Simulation summary

VWO4 (vanadium tungsten oxide) (Pmn2_1, orthorhombic), superlattice with 2/2 periodicity
functional: HISS
net magnetization: 0.4 μ_B/atom

C12H12BN8Tl(-111) (P-1, triclinic), top layer N (out of C2N2H), then H (out of C2H), CH (out of CH2), C, H, H (out of CH2), 2 H, 2 C (out of C2H), C2NH (out of C2N2H) and N
functional: r2SCAN+rVV10
outward displacement of the outermost N atoms relative to the slab centre: -0.08 Å